First-principles data

formula; symmetry; system; method; result
hexagonal BaGe3Na3; P63/m; -; r2SCAN, harmonic; "first phonon band gap edge ratio from r2SCAN (upper/lower, 1 when there is no gap) 1.08; r2SCAN zero-point vibrational energy 23.1 meV per atom; S_vib(298 K, r2SCAN) 282.1 J/(mol K)"
rhombohedral ClCuO2Sr2; R-3m; element: Cu; r2SCAN, harmonic; "first phonon band gap edge ratio from r2SCAN (upper/lower, 1 when there is no gap) 1.35; r2SCAN zero-point vibrational energy 42.7 meV per atom; S_vib(298 K, r2SCAN) 183.6 J/(mol K); Cu phonon band center from r2SCAN 170 cm^-1; r²SCAN average force constant of copper 208 N/m; RMS displacement of Cu along one axis at 0 K (r2SCAN) 0.0492 Å"
tetragonal Ge2Nb3; P4/mbm; -; r2SCAN+rVV10, harmonic; "first phonon band gap edge ratio from r2SCAN (upper/lower, 1 when there is no gap) 1; r2SCAN zero-point vibrational energy 35.2 meV per atom; S_vib(298 K, r2SCAN) 149.5 J/(mol K)"
hexagonal Ir2Sn3; P63/mmc; -; r2SCAN, harmonic; "first phonon band gap edge ratio from r2SCAN (upper/lower, 1 when there is no gap) 1; r2SCAN zero-point vibrational energy 23.5 meV per atom; S_vib(298 K, r2SCAN) 198.5 J/(mol K)"
ZnAlSbTe; R3m; element: Zn; r2SCAN, harmonic; "first phonon band gap edge ratio from r2SCAN (upper/lower, 1 when there is no gap) 1.1; r2SCAN zero-point vibrational energy 30.1 meV per atom; S_vib(298 K, r2SCAN) 146.8 J/(mol K); Zn phonon band center from r2SCAN 133 cm^-1; r²SCAN average force constant of zinc 80 N/m; RMS displacement of Zn along one axis at 0 K (r2SCAN) 0.0503 Å"
hexagonal Al9Co2La; P6/mmm; -; r2SCAN, harmonic; "first phonon band gap edge ratio from r2SCAN (upper/lower, 1 when there is no gap) 1.37; r2SCAN zero-point vibrational energy 45.8 meV per atom; S_vib(298 K, r2SCAN) 306 J/(mol K)"
Be2TeSe; I-42d; -; r2SCAN, harmonic; "first phonon band gap edge ratio from r2SCAN (upper/lower, 1 when there is no gap) 2.13; r2SCAN zero-point vibrational energy 55.7 meV per atom; S_vib(298 K, r2SCAN) 95.6 J/(mol K)"
trigonal Ge2N10Sc2Ti5; P-3m1; -; r2SCAN+rVV10, harmonic; "first phonon band gap edge ratio from r2SCAN (upper/lower, 1 when there is no gap) 1.11; r2SCAN zero-point vibrational energy 77.5 meV per atom; S_vib(298 K, r2SCAN) 276 J/(mol K)"
SrPd2Tl2; Pnma; -; r2SCAN, harmonic; "first phonon band gap edge ratio from r2SCAN (upper/lower, 1 when there is no gap) 1; r2SCAN zero-point vibrational energy 16.3 meV per atom; S_vib(298 K, r2SCAN) 248.0 J/(mol K)"
monoclinic LiMgN4WY; Pc; -; r2SCAN, harmonic; "first phonon band gap edge ratio from r2SCAN (upper/lower, 1 when there is no gap) 1.13; r2SCAN zero-point vibrational energy 73.5 meV per atom; S_vib(298 K, r2SCAN) 145.6 J/(mol K)"
Zr2AlC MAX phase; P63/mmc; element: Al; r2SCAN, harmonic; "first phonon band gap edge ratio from r2SCAN (upper/lower, 1 when there is no gap) 1.15; r2SCAN zero-point vibrational energy 52.4 meV per atom; S_vib(298 K, r2SCAN) 95.6 J/(mol K); Al phonon band center from r2SCAN 184 cm^-1; r²SCAN average force constant of aluminum 65 N/m; RMS displacement of Al along one axis at 0 K (r2SCAN) 0.065 Å"
Zr4N5; C2/m; -; r2SCAN, harmonic; "first phonon band gap edge ratio from r2SCAN (upper/lower, 1 when there is no gap) 1; r2SCAN zero-point vibrational energy 66.4 meV per atom; S_vib(298 K, r2SCAN) 162.0 J/(mol K)"
tetragonal As4BeGe2Hg; I-4; -; r2SCAN, harmonic; "first phonon band gap edge ratio from r2SCAN (upper/lower, 1 when there is no gap) 1.04; r2SCAN zero-point vibrational energy 36.9 meV per atom; S_vib(298 K, r2SCAN) 260.8 J/(mol K)"
orthorhombic Cu2O3Sr; Cmmm; -; harmonic phonons (r2SCAN, with PBEsol+U's Born charges); "first phonon band gap edge ratio from r2SCAN (upper/lower, 1 when there is no gap) 1.06; r2SCAN zero-point vibrational energy 53.4 meV per atom; S_vib(298 K, r2SCAN) 141.6 J/(mol K); harmonic heat capacity at 298 K by r2SCAN 124.2 J/(mol K); volumetric heat capacity at 298 K in the harmonic approximation (r2SCAN) 2.611 MJ/(m³·K)"
trigonal AsCuHfSe; P3m1; element: Cu; r2SCAN, harmonic; "first phonon band gap edge ratio from r2SCAN (upper/lower, 1 when there is no gap) 1.07; r2SCAN zero-point vibrational energy 28.4 meV per atom; S_vib(298 K, r2SCAN) 143.2 J/(mol K); Cu phonon band center from r2SCAN 151 cm^-1; r²SCAN average force constant of copper 99 N/m; RMS displacement of Cu along one axis at 0 K (r2SCAN) 0.0457 Å"
cubic ordered Ni3Ge0.5Si0.5; Fm-3m; -; r2SCAN, harmonic; "first phonon band gap edge ratio from r2SCAN (upper/lower, 1 when there is no gap) 1; r2SCAN zero-point vibrational energy 39.5 meV per atom; S_vib(298 K, r2SCAN) 108.0 J/(mol K); volumetric heat capacity at 298 K in the harmonic approximation (r2SCAN) 3.52 MJ/(m³·K)"
monoclinic GeLa2Rh2; C2/c; -; r2SCAN, harmonic; "first phonon band gap edge ratio from r2SCAN (upper/lower, 1 when there is no gap) 1.09; r2SCAN zero-point vibrational energy 19.0 meV per atom; S_vib(298 K, r2SCAN) 227.0 J/(mol K)"
Mg2PtSi; P63/mmc; -; r2SCAN, harmonic; "first phonon band gap edge ratio from r2SCAN (upper/lower, 1 when there is no gap) 1; r2SCAN zero-point vibrational energy 40.1 meV per atom; S_vib(298 K, r2SCAN) 114.4 J/(mol K)"
orthorhombic AgCsSe; Cmcm; element: Ag; r2SCAN+rVV10, harmonic; "first phonon band gap edge ratio from r2SCAN (upper/lower, 1 when there is no gap) 1.39; r2SCAN zero-point vibrational energy 17.0 meV per atom; S_vib(298 K, r2SCAN) 154.5 J/(mol K); Ag phonon band center from r2SCAN 89 cm^-1; vdW-corrected r2SCAN mean force constant ⟨k⟩ of Ag atoms 86 N/m"
hexagonal Ge3Sc2Y3; P63/mcm; -; r2SCAN, harmonic; "first phonon band gap edge ratio from r2SCAN (upper/lower, 1 when there is no gap) 1; r2SCAN zero-point vibrational energy 28.1 meV per atom; S_vib(298 K, r2SCAN) 277.6 J/(mol K)"
PaN; Fm-3m; -; r2SCAN, harmonic; "first phonon band gap edge ratio from r2SCAN (upper/lower, 1 when there is no gap) 1.86; r2SCAN zero-point vibrational energy 48.6 meV per atom; S_vib(298 K, r2SCAN) 50.8 J/(mol K)"
orthorhombic ordered Hf0.125Zr0.875; Immm; -; r2SCAN, harmonic; "first phonon band gap edge ratio from r2SCAN (upper/lower, 1 when there is no gap) 1; r2SCAN zero-point vibrational energy 23.3 meV per atom; S_vib(298 K, r2SCAN) 39.5 J/(mol K)"
monoclinic Ba2GaNPb; P21/m; -; r2SCAN+rVV10, harmonic; "first phonon band gap edge ratio from r2SCAN (upper/lower, 1 when there is no gap) 1.3; r2SCAN zero-point vibrational energy 26.8 meV per atom; S_vib(298 K, r2SCAN) 210.0 J/(mol K)"
tetragonal Ba2In4O3Sc6Y2; I4/mmm; -; r2SCAN+rVV10, harmonic; "first phonon band gap edge ratio from r2SCAN (upper/lower, 1 when there is no gap) 1.03; r2SCAN zero-point vibrational energy 33.7 meV per atom; S_vib(298 K, r2SCAN) 561 J/(mol K)"